Computed values

optB86b-vdW run on hexagonal Al5CuRh4 in P-6m2 finished: unit cell volume = 140.6 Å³, number of formula units Z = 1, volume per atom = 14.06 Å³
DFT-PBE run on double perovskite Br6Cs2NaSc finished: volume of the unit cell = 1430 Å³, number of atoms in the cell = 40
DFT-r2SCAN run on tetragonal CaGe2Mn2 in I4/mmm finished: volume of the unit cell = 188.9 Å³, number of formula units Z = 2, volume per atom = 18.89 Å³
DFT-PBEsol run on hexagonal C2GaGeMo4 in P-6m2 finished: unit cell volume (8 atoms) = 104.3 Å³
r2SCAN+rVV10 run on monoclinic Al3AsBi3In3P2 in Cm finished: unit-cell volume = 693.2 Å³, number of formula units Z = 2
PET-OMat-S (machine-learned potential) run on β-Ag2MoO4 finished: unit cell volume (56 atoms) = 836.9 Å³, volume per atom = 14.94 Å³
WC run on orthorhombic GeLi2PbS2Se2 in Fmm2 finished: volume of the unit cell = 700.9 Å³, number of formula units Z = 4
DFT-PBEsol run on tetragonal GaInN2 in P-4m2 finished: cell volume V = 53.35 Å³, number of formula units Z = 1
DFT-PBEsol run on hexagonal GaHf6P2 in P-62m finished: cell volume (9 atoms) = 162.4 Å³
PBE+rVV10L run on hexagonal S4WZr in P-6m2 finished: conventional cell volume = 122.0 Å³, number of formula units Z = 1
PET-OMat-S (machine-learned potential) run on tetragonal GaIn4P5 in I-4 finished: volume of the conventional unit cell = 504.1 Å³, number of formula units Z = 2, volume per atom = 25.20 Å³
DFT-r2SCAN run on Mg6GeO8 in Fm-3m finished: unit cell volume (60 atoms) = 586.6 Å³
PET-OMat-S (machine-learned potential) run on Ta3VN2 in P3m1 finished: unit-cell volume = 77.08 Å³, number of atoms in the cell = 6, volume per atom = 12.85 Å³
SevenNet-0 (machine-learned potential) run on monoclinic Cd5MgS6 in C2/m finished: unit-cell volume (Z = 2) = 489.8 Å³
r2SCAN+rVV10 run on tetragonal Ba(OH)Cl·2H2O in P4/nmm finished: conventional cell volume = 227.4 Å³, number of atoms in the cell = 20
MACE-MPA-0 (machine-learned potential) run on triclinic AlGaMgS3Se in P1 finished: volume of the unit cell (Z = 1) = 164.8 Å³
r2SCAN+rVV10 run on Zn2P2Se6 in P-31m finished: conventional cell volume = 228.6 Å³, number of atoms in the cell = 10, volume per atom = 22.86 Å³
DFT-PBEsol run on CeGa in Cmcm finished: conventional cell volume = 192.8 Å³, number of formula units Z = 4
SevenNet-l3i5 (machine-learned potential) run on Ga5AlN6 in P3m1 finished: volume of the unit cell (Z = 1) = 138.5 Å³, volume per atom = 11.54 Å³
DFT-r2SCAN run on Ca5MgB2N6 in Pmm2 finished: volume of the conventional unit cell (Z = 1) = 197.8 Å³
DFT-PBEsol run on Rb2NaAgTi2O6 in C2 finished: volume of the unit cell (24 atoms) = 359.9 Å³
DFT-r2SCAN run on monoclinic Na5O6Re in C2/m finished: unit cell volume (24 atoms) = 283.9 Å³
DFT-r2SCAN run on Ca2CoRu3B4 in C2 finished: unit-cell volume (20 atoms) = 277.0 Å³
DFT-r2SCAN run on orthorhombic Mo3O12Sc2 finished: volume of the conventional unit cell (Z = 4) = 1235 Å³, volume per atom = 18.16 Å³
r2SCAN+rVV10 run on tetragonal Ge2O6Zr in P4_2/mnm finished: unit cell volume = 187.6 Å³, number of formula units Z = 2, volume per atom = 10.42 Å³
DFT-r2SCAN run on hexagonal Al2BaO4 in P6_3 finished: unit cell volume (Z = 6) = 624.5 Å³
DFT-r2SCAN run on orthorhombic C2FeLa in Amm2 finished: unit cell volume = 114.1 Å³, number of atoms in the cell = 8
AFQMC run on rock-salt SrO in Fm-3m finished: volume of the conventional unit cell (Z = 4) = 136.9 Å³
PET-OMat-S (machine-learned potential) run on La2InGa11 in Cm finished: conventional cell volume = 598.6 Å³, number of atoms in the cell = 28
r2SCAN+U run on orthorhombic CaCu2O3 in Cmmm finished: conventional cell volume (Z = 2) = 142.6 Å³, volume per atom = 11.88 Å³
SCAN+rVV10 run on orthorhombic Ag2Au2BaMg4Sr in Amm2 finished: unit cell volume = 483.1 Å³, number of atoms in the cell = 20
BLYP run on C14 ScFe2 in P63/mmc finished: unit cell volume (12 atoms) = 173.4 Å³